DFT results

CrPt6Zn (space group #123) by r2SCAN with spin–orbit coupling => orbital magnetic moment of chromium with spins along c 0.083 Bohr magnetons
I8MnNa5 (space group #65) by r2SCAN with spin–orbit coupling => Mn orbital magnetic moment (spin quantization axis along b) 0.079 Bohr magnetons
MnNiRuZn (space group P4mm) by r2SCAN with spin–orbit coupling => orbital magnetic moment of manganese with spins along c 0.029 Bohr magnetons, orbital magnetic moment of nickel with spins along c 0.036 Bohr magnetons, orbital moment μL of Ni for spins parallel to the a axis 0.033 Bohr magnetons
CrIrMnTi (space group #216) by r2SCAN with spin–orbit coupling => orbital moment μL of Ti for spins parallel to the a axis -0.030 Bohr magnetons, orbital moment μL of Cr for spins parallel to the a axis 0.022 Bohr magnetons, orbital moment μL of Mn for spins parallel to the a axis 0.023 Bohr magnetons, orbital moment μL of Ir for spins parallel to the a axis 0.023 Bohr magnetons
CoCrNiRh (space group #47) by r2SCAN with spin–orbit coupling => orbital moment μL of Co for spins parallel to the a axis 0.081 Bohr magnetons, orbital moment μL of Ni for spins parallel to the a axis 0.032 Bohr magnetons, orbital magnetic moment of cobalt with spins along c 0.075 Bohr magnetons
Co2Se4V (space group #12) by r2SCAN with spin–orbit coupling => Co orbital magnetic moment (spin quantization axis along b) 0.027 Bohr magnetons, V orbital magnetic moment (spin quantization axis along b) -0.019 Bohr magnetons
CrLaMnO8Sr3 (space group #38) by r2SCAN with spin–orbit coupling => orbital magnetic moment of chromium with spins along c -0.025 Bohr magnetons, Cr orbital magnetic moment (spin quantization axis along b) -0.025 Bohr magnetons
CoFeSb2Ti2 (space group #115) by r2SCAN with spin–orbit coupling => orbital magnetic moment of titanium with spins along c -0.006 Bohr magnetons, orbital moment μL of Ti for spins parallel to the a axis -0.007 Bohr magnetons
Co2GeLa (space group #194) by r2SCAN with spin–orbit coupling => orbital magnetic moment of cobalt with spins along c 0.051 Bohr magnetons, orbital moment μL of Co for spins parallel to the a axis 0.082 Bohr magnetons
Co2Fe8Rh (space group #12) by r2SCAN with spin–orbit coupling => Co orbital magnetic moment (spin quantization axis along b) 0.067 Bohr magnetons
NbFeRuPt (space group Pmmm) by r2SCAN with spin–orbit coupling => orbital moment μL of Nb for spins parallel to the a axis -0.009 Bohr magnetons, orbital moment μL of Pt for spins parallel to the a axis 0.006 Bohr magnetons
VPd6Te (space group P4/mmm) by r2SCAN with spin–orbit coupling => orbital magnetic moment of tellurium with spins along c 0.000 Bohr magnetons